First-principles data

formula & space group & system & theory & remark & E$_a$(N$_2$(g) dissociative adsorption, RPBE) [eV] & ΔE‡(N$_2$* dissociation, RPBE) [eV] & RPBE transition-state energy for N$_2$ dissociation [eV] & DFT-RPBE energy of side-by-side N$_2$ dissociation products [eV] \\
\hline
tantalum phosphide & I4$_1$md, No. 109 & (112) slab & RPBE & on the Ta side of (112), next to P and Ta & 1.02 & 1.84 & 1.02 & -0.22 \\